Simulation summary

DFT (r2SCAN) run on Y5NiAu4 (P4/mmm) finished: Fermi-level DOS including spin-orbit effects = 0.55 per eV per atom
DFT (r2SCAN) run on ZrTaPd14 (P4/mmm) finished: Fermi-level DOS including spin-orbit effects = 0.81 per eV per atom
DFT (r2SCAN) run on YCoIrGe2 (I-4m2) finished: Fermi-level DOS including spin-orbit effects = 0.46 per eV per atom
DFT (r2SCAN) run on Ba2MgAu3Ge4 (P-4m2) finished: Fermi-level DOS including spin-orbit effects = 0.37 per eV per atom
DFT (r2SCAN) run on Sr6Ag5Sn (Cmmm) finished: Fermi-level DOS including spin-orbit effects = 0.60 per eV per atom
DFT (r2SCAN) run on CaTl3 (Pm-3m) finished: Fermi-level DOS including spin-orbit effects = 0.31 per eV per atom
DFT (r2SCAN) run on Ca2Pt3Al4Ge (P-4m2) finished: Fermi-level DOS including spin-orbit effects = 0.40 per eV per atom
DFT (r2SCAN) run on FeIr2Cu (C2/m) finished: Fermi-level DOS including spin-orbit effects = 0.69 per eV per atom, atomization energy per atom with SOC = 5.36 eV/atom